DFT results

Zr2MoCu (P4/mmm) by r2SCAN meta-GGA -> density of states within about 0.2 eV of the Fermi level 0.860 states/eV per atom, mean Fermi velocity 3.781 10⁵ m/s
MoS4Ti (R3m, No. 160) by DFT-LDA -> density of states within about 0.2 eV of the Fermi level 0.314 states/eV per atom
AgBaPdZn(11-20) (R3m, No. 160), t_film = 6.7 Å by DFT (PBEsol) -> density of states within about 0.2 eV of the Fermi level 0.380 states/eV per atom
Y2RuPdZn (Imm2), on the lattice of Y2RuNiZn by DFT (PBEsol) -> density of states within about 0.2 eV of the Fermi level 0.577 states/eV per atom